Calculated properties

When Au4CuGaAs (P4/mmm, no. 123) is calculated with DFT (PBEsol), the volume of the unit cell is 120.3 Å³, the number of atoms in the cell is 7 and the volume per atom is 17.19 Å³.
We ran revPBE on CoNi2Cu2 (R-3m, no. 166) and found that its volume of the unit cell (hexagonal axes, 15 atoms) is 173.2 Å³.
When Zn2SSe (Pmn21, no. 31) is calculated with PET-OMat-S (machine-learned potential), the unit-cell volume is 174.8 Å³ and the number of formula units Z is 2.
When HgSbO3 (P41212, no. 92) is calculated with r2SCAN meta-GGA, the volume of the conventional unit cell (40 atoms) is 567.6 Å³.
We ran DFT-LDA on Pb2CdO2I2 (C2/m, no. 12) and found that its unit cell volume (Z = 2) is 338.2 Å³ and its volume per atom is 24.16 Å³.
When CsYSTe (R3m, no. 160) is calculated with TM, the unit cell volume (hexagonal axes) is 397.3 Å³ and the number of formula units Z is 3.
We ran r2SCAN+rVV10 on BiTa2S7 (P-1) and found that its volume of the conventional unit cell (80 atoms) is 1562 Å³ and its volume per atom is 19.53 Å³.
When CdPbSSe (Pmm2, no. 25) is calculated with LAK, the cell volume (Z = 1) is 134.6 Å³.